* B2 rhodium aluminide, -1.5% [111] uniaxial strain: DFT-r2SCAN basal-plane ρλ 17.29 10⁻¹⁶ Ω m², out-of-plane (c-axis) ρλ product 17.60 10⁻¹⁶ Ω m², strain energy Es 3.057 meV/atom, longitudinal stress in uniaxial tension (+) or compression (−) -5.005 GPa